Calculated properties

orthorhombic NbMnFe intermetallic (Imma) was studied in revTPSS (remark: doubtful: it includes the strain energy of another functional's geometry), where its E_form equals -0.11 eV/atom.
monoclinic TiCr intermetallic (P2_1/m) was studied in r²SCAN, where its ⟨q_Bader⟩(Ti) equals 0.88 e and its ⟨q_Bader⟩(Cr) equals -0.88 e.
tetragonal ScSnMoO6 (scandium tin molybdenum oxide) (P4_2nm) (T/K = 300) was studied in r2SCAN+U, where its third- to second-order force ratio F3/F2 in percent at classical thermal displacements equals 14, its percent 4-phonon contribution to τ⁻¹ of heat-carrying phonons equals 4 and its percentage of κ_lat carried by phonon coherences equals 4.
The (20-1) surface of Mg3In4Se9 (C2) was studied in r2SCAN+rVV10, where its γ_surf equals 0.63 J m-2.
marcasite-type RuP2 (Pnnm) was studied in r²SCAN (remark: without LO-TO splitting), where its highest Γ-point phonon frequency equals 507 cm⁻¹.
Within r²SCAN, orthorhombic Sr2Pt2Cu intermetallic (Immm) is found to have a theoretical band gap of 0.00 eV.
Within r²SCAN, trigonal Rh9Y3B2As (P-3m1) is found to have a density of states at the Fermi level of 0.58 per eV per atom.
orthorhombic SrTbCuS3 (strontium terbium copper sulfide) (Cmcm) was studied in HSE (remark: 4f levels left out), where its theoretical band gap equals 2.20 eV.
Mg8Se5S3 (I4/mmm) was studied in PET-OMAD-S+D3(BJ) (machine-learned potential), where its average lattice thermal conductivity at 300 K equals 8.674 W/mK, its 300 K lattice thermal conductivity (LTC) transverse to the c axis equals 8.371 W/mK, its lattice contribution to the c-axis thermal conductivity at 300 K equals 9.278 W/mK and its average κL at 300 K (isotopically pure) equals 8.884 W/mK.
Within r²SCAN, hexagonal Hf3Zr3FeGa2 intermetallic (P-62m) is found to have a resistivity × MFP, worst axis of 32.7 ×10⁻¹⁶ Ω m².
Ni3Sb4 (C2/m) was studied in r²SCAN, where its Sb-site bond distance averaged over the first neighbor shell equals 2.722 Å.
Within HSE, tetragonal MgV2O4 (magnesium vanadium oxide) (I4_1/a) is found to have a theoretical direct gap Eg^dir of 2.97 eV.
Within r2SCAN+rVV10, Cs3Tl2InCl6 (C2/m) is found to have a Cs 5p PDOS per atom integrated over occupied states of 6.0, a centroid of the occupied Cs 5p PDOS (E_VBM = 0) of -7.41 eV, a Tl 6s PDOS per atom integrated over occupied states of 1.9, a centroid of the occupied Tl 6s PDOS (E_VBM = 0) of -3.59 eV, a Tl 6p PDOS per atom integrated over occupied states of 0.7 and an In 5s PDOS per atom integrated over occupied states of 1.9.
trigonal PdRaTeO6 (P312) was studied in r²SCAN, where its ⟨q_Bader⟩(Ra) equals 1.75 e, its ⟨q_Bader⟩(Pd) equals 1.51 e, its ⟨q_Bader⟩(Te) equals 3.36 e and its ⟨q_Bader⟩(O) equals -1.10 e.
Within r2SCAN+rVV10, orthorhombic LiH2SI (Pmma) is found to have a convex hull distance ΔE_hull of 7 meV/atom, an E_coh per atom of 2.81 eV/atom, a density of 2.86 g cm⁻³ and a formation energy with SOC of -0.639 eV/atom.
Within GGA-PBEsol, orthorhombic Ge2N2O (Cmc2_1) (uniaxial [010] strain of +3%, laterally clamped) is found to have a strain energy per atom of 5.922 meV/atom and a uniaxial stress (+ tensile, − compressive) of 4.639 GPa.